Calculated properties

Formula; Space group; System; Method; Theoretical highest occupied to lowest unoccupied eigenvalue gap [eV]
In6P2AsSb3; Pmm2; neutral In interstitial (In_i), supercell size: 24 atoms; HSE06 hybrid DFT; 0.000
Ta3Zn2N; P4132; -; DFT-LDA; 0.000
β-CuCNS; P63mc; Rh substituting for Cu (Rh_Cu), dopant: Rh, 5.56%; GW (G₀W₀@r²SCAN); 1.570
Hg6ZnSe3Te4; Cm; neutral Se antisite on the Te site (Se_Te) (site 2 of 4), supercell size: 42 atoms; HSE06 hybrid DFT; 0.037